formula; functional; remark; harmonic (Allen-Feldman) thermal conductivity at 100 K [W/(m·K)]; harmonic (Allen-Feldman) thermal conductivity at 150 K [W/(m·K)]; harmonic (Allen-Feldman) thermal conductivity at 200 K [W/(m·K)]; harmonic (Allen-Feldman) thermal conductivity at 250 K [W/(m·K)]; harmonic (Allen-Feldman) thermal conductivity at 400 K [W/(m·K)]; harmonic (Allen-Feldman) thermal conductivity at 500 K [W/(m·K)]
amorphous 95SiO₂·5ZnO; r2SCAN+rVV10; "a learned potential made the glass; this method failed its lab check; its conductivities tend to be low"; 0.453; 0.630; 0.754; 0.844; 1.01; 1.06